DFT results

Sr2PtIn2 (20-1) surface (#12), terminated by Sr over Sr and In by r²SCAN -> WF 2.5 eV
CoP3 (100) surface (#204), terminated by P over P and Co by r²SCAN -> WF 5.4 eV
Fe2TiAl (Fm-3m), (311) surface by r²SCAN -> WF 3.8 eV
Co2MnGe (210) surface (#225) by r²SCAN -> WF 4.2 eV